Calculated properties

EAM (force field) predicts that monoclinic Co₃CuPt₂ in No. 10 has a volume of the conventional unit cell of 73.41 Å³ and a number of atoms in the cell of 6.
rVV10 gives trigonal Ge₂SbScTe₅ in No. 156 a unit-cell volume of 274.7 Å³ and a number of atoms in the cell of 9.
DFT (r2SCAN) gives Rb4CaBr6 in R-3c a conventional cell volume (hexagonal axes, 66 atoms) of 2505 Å³.
r2SCAN+U gives triclinic Cr₂GeO₅ in No. 2 a unit cell volume of 157.9 Å³, a number of atoms in the cell of 16 and a volume per atom of 9.870 Å³.
AM05 predicts that A15 GeV₃ in No. 223 has a volume of the conventional unit cell of 103.8 Å³ and a number of formula units Z of 2.
r2SCAN+rVV10 gives rhombohedral C₂PbSi₂ in No. 160 a unit cell volume (hexagonal axes) of 454.1 Å³, a number of atoms in the cell of 30 and a volume per atom of 15.14 Å³.
r2SCAN+SOC gives rhombohedral P₂Ru₃Ti₂ in No. 160 a cell volume V (hexagonal axes, 21 atoms) of 296.6 Å³.
hybrid DFT (HSE06) gives monoclinic Ag₂Au₄Cd₃ in No. 12 a volume of the conventional unit cell of 338.1 Å³, a number of formula units Z of 2 and a volume per atom of 18.79 Å³.
DFT (PBEsol) predicts that Pt4Al7Sn in P-43m has a unit cell volume of 212.1 Å³ and a number of atoms in the cell of 12.
DFT (r2SCAN) gives monoclinic O₇Sb₂Te₂ in No. 12 a unit-cell volume (22 atoms) of 367.6 Å³.
vdW-DF3-opt2 predicts that orthorhombic bismuth oxyselenide in No. 71 has a unit cell volume (10 atoms) of 227.4 Å³.
DFT (PBE) predicts that C15 CaPd₂ in No. 227 has a unit cell volume of 469.2 Å³ and a number of atoms in the cell of 24.
DFT (PBEsol) predicts that tetragonal HfO₄Ta in No. 109 has a cell volume (24 atoms) of 290.3 Å³.
DFT-LDA predicts that Ag6AlBi in Pmm2 has a unit-cell volume (Z = 1) of 139.6 Å³.
r2SCAN+rVV10 predicts that orthorhombic AsSe₄Tl₃ in No. 62 has a cell volume of 949.4 Å³, a number of atoms in the cell of 32 and a volume per atom of 29.67 Å³.
DFT (r2SCAN) gives hexagonal CoSe₂Ti₆ in No. 189 a cell volume V (9 atoms) of 138.6 Å³.